Simulation summary

At the DFT (PBEsol) level, In3Ga4SbAs6 (#8) shows a conventional cell volume of 723.5 Å³ and a number of atoms in the cell of 28.

According to r²SCAN+rVV10, C5H6OS (#19) has a conventional cell volume of 522.6 Å³ and a number of atoms in the cell of 52.

At the r2SCAN meta-GGA level, WMo2N6 (#155) shows a conventional cell volume (hexagonal axes) of 255.7 Å³ and a number of atoms in the cell of 27.

According to SOGGA, VPt3 (#59) has a conventional cell volume (8 atoms) of 113.7 Å³.

At the r2SCAN meta-GGA level, CaPb2Te3 (#71) shows a conventional cell volume (Z = 2) of 411.8 Å³.

According to r²SCAN+D3(BJ), SnGeAs2 (#8) has a conventional cell volume of 613.3 Å³ and a number of formula units Z of 6.

According to vdW-DF2, CdS (Cmcm) has a conventional cell volume of 202.7 Å³ and a number of formula units Z of 4.

According to PBE+D3, YAG (Y3Al5O12) has a conventional cell volume of 1741 Å³ and a number of formula units Z of 8.

According to DFT (PBEsol), BaGe3S4 (#65) has a conventional cell volume of 357.5 Å³, a number of atoms in the cell of 16 and a volume per atom of 22.34 Å³.

At the BLYP level, ordered Hf0.5Zr0.5O2 (#59) shows a conventional cell volume (12 atoms) of 141.8 Å³.

According to OFR2, BaScB2O6 (#148) has a conventional cell volume (hexagonal axes) of 386.9 Å³ and a number of atoms in the cell of 30.

According to DFT-LDA, Sn5S2Se3 (I4/mmm) has a conventional cell volume (20 atoms) of 492.9 Å³ and a volume per atom of 24.64 Å³.

According to HSE06 hybrid DFT, HfV2Si6 (#21) has a conventional cell volume of 245.2 Å³, a number of atoms in the cell of 18 and a volume per atom of 13.62 Å³.

At the MACE-MPA-0 (machine-learned potential) level, HfZr2SiO8 (#25) shows a conventional cell volume of 133.4 Å³, a number of atoms in the cell of 12 and a volume per atom of 11.12 Å³.

At the HSE06 hybrid DFT level, Cd3Zn3S4Se2 (#156) shows a conventional cell volume of 285.3 Å³, a number of formula units Z of 1 and a volume per atom of 23.77 Å³.

According to r²SCAN+rVV10, Pb2Bi2HgTe5 (#166) has a conventional cell volume (hexagonal axes, 30 atoms) of 1008 Å³ and a volume per atom of 33.59 Å³.